Computed values

r2SCAN+D4 gives Mg2Zn3S3Se2 (Cm) an energy of mixing from Zn5S3Se2 and Mg5S3Se2 in the Cm structure of 25.92 meV/atom.